First-principles data

crystal & symmetry & system & method & remark & surface energy σ [J m-2] \\
\hline
Au$_3$SbSn$_2$ & No. 194 & (10$\bar{1}$0) facet & r2SCAN+rVV10 & - & 0.73 \\
PtPd5GeSi2 & Amm2 & (010) surface, 16.7 Å film & PBEsol & - & 1.71 \\
PdSc & No. 221 & (221) facet & r2SCAN & - & 1.45 \\
HfTe$_3$Tl$_2$ & No. 11 & (001) facet & r2SCAN & - & 0.11 \\
Ba8Cu8O19 & P1 & (1-11) surface & r2SCAN & - & 0.74 \\
Cs$_3$P$_2$Ru$_4$Si$_2$Y & No. 129 & (001) facet & r2SCAN+rVV10 & - & 0.10 \\
CaSbSc & No. 139 & (100) facet, 4.5 Å film & r2SCAN & - & 0.94 \\
CoReTb & No. 74 & (101) facet & r2SCAN & - & 1.75 \\
epsilon-Cu$_3$Sn & No. 59 & (100) facet & r2SCAN & - & 1.00 \\
Cu$_2$S$_2$Se$_2$SnZn & No. 42 & (001) facet & r2SCAN & may be polar & 0.87 \\
Co4NiIr5 & P2/c & (101) surface & r2SCAN & - & 2.34 \\
Mo$_2$NbO$_6$ & No. 136 & (210) facet & r2SCAN & - & 1.37 \\
LuSn2 & Cmcm & (001) surface, ending in LuSn2 over LuSn2 & r2SCAN & - & 0.95 \\
AsTi & No. 198 & (001) facet, 5.0 Å film & HSE06 & doubtful: it includes the strain energy of another functional's geometry & 0.45 \\
Al$_2$Co$_3$Mo$_3$ & No. 155 & (10$\bar{1}$0) facet, 8.0 Å film & SOGGA & doubtful: it includes the strain energy of another functional's geometry & 2.64 \\
CaO$_6$ReSr$_2$ & No. 14 & (010) facet, O termination above O and Sr & r2SCAN & - & 1.04 \\
TaFeAs & Pnma & (110) surface & r2SCAN & - & 1.51 \\
La$_2$PbSe$_4$ & No. 122 & (100) facet & r2SCAN & - & 0.44 \\
CaCoO$_8$Te$_2$ & No. 65 & (010) facet, 2 O termination above CaCoTe$_2$O$_4$ & r2SCAN+U & - & 0.33 \\
Cu$_3$In & No. 59 & (021) facet & r2SCAN & - & 1.05 \\
HfRh$_4$Zn$_3$ & No. 123 & (101) facet, half a plane of Zn termination above 2 Rh & r2SCAN & - & 2.31 \\
CRu$_3$Ta & No. 221 & (310) facet & r2SCAN+rVV10 & - & 2.47 \\
TaB2 & I41/amd & (110) surface, 11.2 Å film & PET-MAD-S 1.6 (machine-learned potential) & - & 2.05 \\
Li$_{14}$N$_{13}$Zn$_{12}$ & No. 1 & (012) facet & r2SCAN & - & 1.18 \\